- zinc-blende LiCl: r2SCAN+rVV10 frequency of the softest optical mode at the Brillouin-zone center 338 cm⁻¹, maximum zone-center phonon frequency with LO-TO splitting 452 cm⁻¹, mean polar phonon frequency 338 cm⁻¹
- RbMgHF2 [P4/mmm]: r2SCAN+rVV10 frequency of the softest optical mode at the Brillouin-zone center 160 cm⁻¹, maximum zone-center phonon frequency with LO-TO splitting 1248 cm⁻¹
- K2Sn(BO3)2 [R-3m]: r2SCAN+rVV10 frequency of the softest optical mode at the Brillouin-zone center 87 cm⁻¹, maximum zone-center phonon frequency with LO-TO splitting 1398 cm⁻¹
- NaGeBO4 [R3c]: r2SCAN+rVV10 frequency of the softest optical mode at the Brillouin-zone center 67 cm⁻¹, maximum zone-center phonon frequency with LO-TO splitting 1090 cm⁻¹
- Cs3Sb2I9 [R3m]: r2SCAN+rVV10 frequency of the softest optical mode at the Brillouin-zone center 17 cm⁻¹, maximum zone-center phonon frequency with LO-TO splitting 172 cm⁻¹
- Cs2Ge2Br3Cl3 [P3m1]: r2SCAN+rVV10 frequency of the softest optical mode at the Brillouin-zone center 29 cm⁻¹, maximum zone-center phonon frequency with LO-TO splitting 280 cm⁻¹
- Sc3AsO6 [P-3]: r2SCAN+D4 frequency of the softest optical mode at the Brillouin-zone center 88 cm⁻¹, maximum zone-center phonon frequency with LO-TO splitting 791 cm⁻¹, lowest principal value of static ε_r 9.00
- LiGeSbTe3 [P3m1]: r2SCAN+rVV10 frequency of the softest optical mode at the Brillouin-zone center 45 cm⁻¹, maximum zone-center phonon frequency with LO-TO splitting 274 cm⁻¹
- lithium protactinium sulfide (LiPa3S8) [Amm2]: r2SCAN+rVV10 frequency of the softest optical mode at the Brillouin-zone center 21 cm⁻¹, maximum zone-center phonon frequency with LO-TO splitting 440 cm⁻¹
- Pb3I2Br4 [P-3m1]: r2SCAN+rVV10 frequency of the softest optical mode at the Brillouin-zone center 15 cm⁻¹, maximum zone-center phonon frequency with LO-TO splitting 140 cm⁻¹, lowest principal value of static ε_r 5.27
- MgGa2 [P-62m]: r²SCAN frequency of the softest optical mode at the Brillouin-zone center 73 cm⁻¹, ω_max(Γ) without LO-TO splitting 218 cm⁻¹
- thallium palladium sulfide (TlPd2S3) [R-3m]: r2SCAN+rVV10 frequency of the softest optical mode at the Brillouin-zone center 43 cm⁻¹, maximum zone-center phonon frequency with LO-TO splitting 336 cm⁻¹
- Ti2AsPo2 [R-3m]: r2SCAN+rVV10 frequency of the softest optical mode at the Brillouin-zone center 55 cm⁻¹, ω_max(Γ) without LO-TO splitting 281 cm⁻¹
- Lu-Y-Cu compound Lu2YCu [P4/mmm]: PBEsol frequency of the softest optical mode at the Brillouin-zone center 70 cm⁻¹, ω_max(Γ) without LO-TO splitting 128 cm⁻¹, frequency of Y vibrating in phase with its periodic images 95 cm⁻¹
- yttrium cobalt hydride (YCo2H6) [Fm-3m]: PBEsol frequency of the softest optical mode at the Brillouin-zone center 187 cm⁻¹, ω_max(Γ) without LO-TO splitting 1700 cm⁻¹, frequency of H vibrating in phase with its periodic images 1138 cm⁻¹
- Na3Li(SO4)2 [P-3m1]: r2SCAN+rVV10 frequency of the softest optical mode at the Brillouin-zone center -71 cm⁻¹, maximum zone-center phonon frequency with LO-TO splitting 1306 cm⁻¹
- K2Be2TeS4 [C2/m]: r2SCAN+rVV10 frequency of the softest optical mode at the Brillouin-zone center 85 cm⁻¹, maximum zone-center phonon frequency with LO-TO splitting 609 cm⁻¹
- gallium sulfide (GaS) [C2/m]: r2SCAN+D4 frequency of the softest optical mode at the Brillouin-zone center 120 cm⁻¹, maximum zone-center phonon frequency with LO-TO splitting 366 cm⁻¹
- SbAsO3 [P21]: r2SCAN+rVV10 frequency of the softest optical mode at the Brillouin-zone center 67 cm⁻¹, maximum zone-center phonon frequency with LO-TO splitting 847 cm⁻¹
- Li2HgOBr2 [Cmc21]: r2SCAN+rVV10 frequency of the softest optical mode at the Brillouin-zone center 43 cm⁻¹, maximum zone-center phonon frequency with LO-TO splitting 626 cm⁻¹, mean polar phonon frequency 68 cm⁻¹
- rubidium zinc telluride (Rb2ZnTe3) [C2/m]: r2SCAN+rVV10 frequency of the softest optical mode at the Brillouin-zone center 21 cm⁻¹, maximum zone-center phonon frequency with LO-TO splitting 201 cm⁻¹
- CuVO3 [Fmmm]: r2SCAN+rVV10 frequency of the softest optical mode at the Brillouin-zone center 37 cm⁻¹, maximum zone-center phonon frequency with LO-TO splitting 956 cm⁻¹
- Zn(OH)I [Cc]: r2SCAN+rVV10 frequency of the softest optical mode at the Brillouin-zone center 57 cm⁻¹, maximum zone-center phonon frequency with LO-TO splitting 3690 cm⁻¹, mean polar phonon frequency 108 cm⁻¹
- gallium bromide (GaBr3) [I222]: r2SCAN+D4 frequency of the softest optical mode at the Brillouin-zone center 20 cm⁻¹, maximum zone-center phonon frequency with LO-TO splitting 355 cm⁻¹
- AgPbBr3 [R3c]: r2SCAN+rVV10 frequency of the softest optical mode at the Brillouin-zone center 35 cm⁻¹, maximum zone-center phonon frequency with LO-TO splitting 145 cm⁻¹, mean polar phonon frequency 68 cm⁻¹
- PbGeS2 [R-3m]: r²SCAN frequency of the softest optical mode at the Brillouin-zone center -111 cm⁻¹, ω_max(Γ) without LO-TO splitting 242 cm⁻¹
- lanthanum bismuth sulfide (LaBi3S6) [P21/m]: r2SCAN+rVV10 frequency of the softest optical mode at the Brillouin-zone center 17 cm⁻¹, maximum zone-center phonon frequency with LO-TO splitting 309 cm⁻¹, mean polar phonon frequency 55 cm⁻¹
- K4CdSb2 [R-3m]: r2SCAN+rVV10 frequency of the softest optical mode at the Brillouin-zone center 26 cm⁻¹, maximum zone-center phonon frequency with LO-TO splitting 232 cm⁻¹
- CsRb2I6Br [C2/m]: r2SCAN+rVV10 frequency of the softest optical mode at the Brillouin-zone center 28 cm⁻¹, maximum zone-center phonon frequency with LO-TO splitting 169 cm⁻¹
- Rb3Ca2Cl7 [I4/mmm]: r2SCAN+rVV10 frequency of the softest optical mode at the Brillouin-zone center 25 cm⁻¹, maximum zone-center phonon frequency with LO-TO splitting 345 cm⁻¹, mean polar phonon frequency 33 cm⁻¹
- sodium yttrium fluoride (NaYF4) [P3]: r2SCAN+rVV10 frequency of the softest optical mode at the Brillouin-zone center 64 cm⁻¹, maximum zone-center phonon frequency with LO-TO splitting 482 cm⁻¹
- Al2TeS4 [C2/m]: r2SCAN+rVV10 frequency of the softest optical mode at the Brillouin-zone center 33 cm⁻¹, maximum zone-center phonon frequency with LO-TO splitting 542 cm⁻¹